DFT results

DFT (PBEsol) gives the (101) surface of Cr7C3 in Pnma (no spin) a surface energy σ of 3.3 J/m2. r2SCAN meta-GGA gives Rh₃F₄ in P1 a ΔHf of -1.3 eV/atom. r2SCAN meta-GGA predicts that La₃Mg₂Ge₄ in C2/m has a La 5d contribution to N(EF) in states per eV per La atom of 0.55, a La 4f contribution to N(EF) in states per eV per La atom of 0.043, a Ge 4s contribution to N(EF) in states per eV per Ge atom of 0.014 and a Ge 4p contribution to N(EF) in states per eV per Ge atom of 0.12. r2SCAN + spin-orbit coupling predicts that C₄H₁₄MnN₈O₆ in P-1 has a spin part of the magnetisation of 0.19 T. r2SCAN meta-GGA gives Sr₅In₄Sn in P4/mmm a shortest Sr–In distance of 3.47 Å and a shortest Sr–Sn distance of 3.50 Å. r2SCAN+U+rVV10 predicts that Rb₂CoI₄ in P2₁/m has a ΔE_hull of 0.0 meV/atom, a crystallographic density Dx of 4.16 g/cm³ and a formation enthalpy with spin-orbit coupling of -1.113 eV/atom. Measurements on Rb2CoI4 (P21/m) find a density of 4.02 g/cm³ (Sr2GeS4 type, single crystal, measured density). DFT (PBEsol) gives Pd6ZnSi in I4/mmm an elastic stiffness c33 of 231.3 GPa, an elastic stiffness c44 of 90.76 GPa, a ν_VRH of 0.372, a vL (polycrystal) of 4.939 km/s, a vt (polycrystal) of 2.228 km/s and a Debye temperature ΘD from the average sound velocity of 310.6 K. r2SCAN+rVV10 gives a-Se₄₅Ge₃₇In₁₈ (remark: a learned potential made the glass) a dens. of 5.231 g/cm³, a Young's modulus (Y) of 35.329 GPa, a mean coordination number of 3.347, an average bond length of 2.589 Å and an energy of formation of -0.232 eV/atom.